DFT results

- Zr8N7 (C2/m), interstitial F: DFT (r2SCAN) single-atom fluorine binding energy in the host 3.28 eV, volume change on inserting one F atom 3.5 Å³, change in the cell's net magnetic moment due to a single fluorine interstitial 0.00 μB